Sr₄P₂HBr (space group R-3m)
functional: PBEsol
elastic constant C33: 29.19 GPa
elastic constant C44: 21.63 GPa
Voigt-Reuss-Hill Poisson ratio ν_VRH: 0.235
longitudinal sound speed in the polycrystalline material: 3.807 km s⁻¹
polycrystalline shear wave velocity: 2.239 km s⁻¹
Debye temperature from elastic constants: 243.5 K

InSiS₃ (space group P-31m), nanosheet, 2 layers
functional: MS1
surface EA: 4.20 eV